DFT results

DFT-PBEsol run on AgRbO2 (C2/c) finished: unit-cell volume = 345.7 Å³, number of atoms in the cell = 16, volume per atom = 21.61 Å³
DFT (r2SCAN) run on Bi2Ga6Rh4Ru4K (P4/mmm) finished: unit cell volume = 294.4 Å³, number of atoms in the cell = 17, volume per atom = 17.32 Å³
HISS run on Ag4SiGeSe2S4 (Cm) finished: volume of the unit cell (24 atoms) = 553.0 Å³
SevenNet-0 (machine-learned potential) run on KRb4H5 (R-3m) finished: conventional cell volume (hexagonal axes, 30 atoms) = 814.2 Å³
DFT (r2SCAN) run on B2 GaIr finished: cell volume (2 atoms) = 27.72 Å³, volume per atom = 13.86 Å³
DFT-PBE run on Zn3Cd2Mg3O8 (P3m1) finished: volume of the unit cell = 213.2 Å³, number of formula units Z = 1, volume per atom = 13.32 Å³
PET-OMat-S (machine-learned potential) run on SiGe (R3m) finished: unit cell volume (hexagonal axes, 54 atoms) = 1185 Å³, volume per atom = 21.95 Å³
DFT-PBEsol run on GeC3 (Imm2) finished: unit cell volume (Z = 4) = 137.5 Å³